Simulation summary

[HSE] diamond cubic silicon [No. 227], Se–vacancy pair (Se_Si–Vac_Si) (remark: shallow levels aren't counted): highest stable charge = 1 e, lowest stable charge = -1 e
[r²SCAN] Ca2Cu3AuGe4 [No. 115]: shear modulus = 28.7 GPa, Young's modulus = 77.7 GPa, Poisson ratio = 0.35, density = 7.00 g/cm³, hydrostatic bulk modulus = 86.0 GPa, universal anisotropy index = 0.13
[r²SCAN] TaVC [P3m1]: mean interband ε2 from 800 to 2500 nm = 40
[r²SCAN+rVV10] C6H7O2P [Pna21]: bulk over shear modulus = 2.18, longitudinal sound speed = 3.54 km/s, transverse sound speed = 1.89 km/s, mean sound speed = 2.11 km/s, Debye temperature = 297 K, minimum lattice thermal conductivity = 0.91 W/(m K)
[strained cells' stresses (r²SCAN+rVV10)] PbSnS2 [No. 11], temperature: 600, bands: hse06, carriers: electrons, doping: 19: longitudinal modulus, as AMSET was given it = 62 GPa
[r²SCAN+rVV10 with HSE06 band edges] Bi2MgO6(101) [P42/mnm]/TiO2(101) [P42/mnm] stack: valence offset (film less substrate) = -0.471 eV, conduction offset (film less substrate) = -2.78 eV
[r²SCAN+rVV10] C8H12Br2O4 [No. 14]: volume = 10.4 Å³ per atom
[PET-OMat-S (machine-learned potential)] Ir2Si [P-62m], on the lattice of Pt2Si (remark: without LO-TO splitting): top optical phonon = 361 cm⁻¹
[r²SCAN] Rb2Fe3IrAs4 [C222] (remark: doubtful): volume = 22.5 Å³ per atom
[r²SCAN with HSE06 band edges] IrSn/β-Ga2O3(100) (remark: this method failed its lab check): electron barrier = 0.63 eV, hole barrier = 3.56 eV
[r²SCAN with HSE06 band edges] delafossite CuScO2 [R-3m], C on O's site: unpaired electrons (charge +1) = 1, unpaired electrons (charge 0) = 2, unpaired electrons (charge -1) = 1, unpaired electrons (charge -2) = 0.00
[r²SCAN] MnP-type RhSb (remark: metallic, and in good metals electrons carry most of the heat): bulk over shear modulus = 2.31, longitudinal sound speed = 4.81 km/s, transverse sound speed = 2.52 km/s, mean sound speed = 2.82 km/s, Debye temperature = 317 K, minimum lattice thermal conductivity = 0.78 W/(m K)
[r²SCAN with HSE06 band edges] antifluorite beryllium carbide, native C interstitial (C_i), in the growth that favours it most: formation energy with Fermi level at valence band top (charge 0) = 6.81 eV, formation energy with Fermi level at valence band top (charge -1) = 8.47 eV, formation energy with Fermi level at valence band top (charge -2) = 10.47 eV
[r²SCAN] Cu5Ag [No. 47]: reflectance (450 nm) = 57 %, reflectance (550 nm) = 67 %, reflectance (633 nm) = 73 %, reflectance (650 nm) = 76 %
[RS-DDH+SOC] TeSe3O12 [P2], +4.5% shear strain between [001] and [010]: calculated band gap = 3.35 eV
[r²SCANh] Zn10Si9As4P12Te4 [No. 82]: calculated band gap = 1.94 eV
[r²SCAN] ordered CoRh2Ga0.5Al0.5 [No. 123]: density = 9.93 g/cm³
[r²SCAN+rVV10] BiHgSbS4 [No. 12]: hole mass (along a) = 0.37 m_e, hole mass (along b) = 0.45 m_e, hole mass (normal to the ab plane) = 2.7 m_e
[r²SCAN+rVV10 shifted to the HSE06 gap] RbPaSeS2 [No. 123]: calculated onset above band gap = 0.02 eV, onset of direct absorption at 10 per μm = 1.95 eV, direct absorption at 589 nm = 29 per μm, efficiency of an ideal solar cell 0.5 μm thick by direct absorption = 25.1 %
[GGA-PBEsol] anti-K2NiF4-type Ca4Bi2O, +1% uniaxial strain along [100]: mean electron mass = 0.20 electron masses
[r²SCAN+U+rVV10 shifted to the HSE06 gap] RbHg2MnCl8 [No. 2]: refractive index at long wavelengths = 1.96, electronic permittivity = 3.85, refractive index at 589 nm = 2.08, birefringence at long wavelengths = 0.178, birefringence at 589 nm = 0.242, onset of direct absorption at 1 per μm = 2.32 eV
[SOGGA11] Cu2Co2PtNi [P4/mmm]: calculated band gap = 0.00 eV
[r²SCAN+rVV10] Rb2KH3 [No. 71]: distance to the next valence band = 0.08 eV
[r²SCAN+U] FeV(P2O7)2 [No. 1]: mean electron mass = 3.60 electron masses